Computed values

| crystal | symmetry | functional | unit cell volume (9 atoms) [Å³] | volume per atom [Å³] |
|---|---|---|---|---|
| CsYVBr6 | P312, No. 149 | r2SCAN+U+rVV10 | 342.9 | 38.10 |